Simulation summary

- bismuth indate (R3c, No. 161): r²SCAN powder d 7.79 pm/V, largest d with pump and harmonic polarised alike 10.1 pm/V, Miller ratio 0.096 pm/V
- Sr2YPtO6 (P2_1/c, No. 14): r²SCAN mean phonon frequency 297 cm-1, Debye temperature of the mean phonon frequency 570 K, widest phonon gap 124 cm-1, zero point energy 55.3 meV/atom, isochoric specific heat at 298 K 0.368 J/(g K)